Calculated properties

Task: estimate the r2SCAN+rVV10 result for Y2ZnNiSe5 [Cm] (remark: the magnetic order is undecided).
Answer: net magnetization 0.07 μB per atom

Task: estimate the vdW-DF-cx result for NbSe3 [#11].
Answer: net magnetization 0.00 μB per atom

Experimentally, unstrained CoPt (tetragonal, P4/mmm) has a saturation moment per atom of 1.18 μB (low temperature).
Q: What does r²SCAN give for CoPt [#164] (on the lattice of CoNi)?
A: The net magnetization is 1.03 μB per atom.

Task: estimate the r²SCAN result for a (110)-oriented surface of Hf4ZrCo5 [#123] (4.4 Å film) (remark: doubtful).
Answer: net magnetization 0.07 μB per atom

Task: estimate the r²SCAN result for Li2NpHfO6 [#14].
Answer: net magnetization 0.00 μB per atom

Q: What does GGA-PBEsol give for W2Co3Cu [R-3m]?
A: The net magnetization is 0.22 μB per atom.

Task: estimate the r²SCAN result for KEuSiS4 [#4].
Answer: net magnetization 0.86 μB per atom

Q: What does r2SCAN+U give for La2NiFeO6 [#14]?
A: The net magnetization is 0.60 μB per atom.

Q: What does r²SCAN give for LuFe4Si2 [#65]?
A: The net magnetization is 1.28 μB per atom.

Task: estimate the r²SCAN result for CePtAl [#62].
Answer: net magnetization 0.37 μB per atom

Task: estimate the GGA-PBEsol result for Fe2Co3Pd2 [#12].
Answer: net magnetization 1.59 μB per atom

Task: estimate the r²SCAN result for TiTaN2 [#187].
Answer: net magnetization 0.23 μB per atom

Q: What does r²SCAN give for Sr2OTe [#129]?
A: The net magnetization is 0.00 μB per atom.

Q: What does r²SCAN give for the (100) surface of Co2Cu5 [Immm] (6.1 Å film)?
A: The net magnetization is 0.56 μB per atom.

Q: What does r²SCAN give for Sc6PS2 [#12]?
A: The net magnetization is 0.00 μB per atom.

Q: What does r2SCAN+U give for Sr3Co2WO9 [#12]?
A: The net magnetization is 0.27 μB per atom.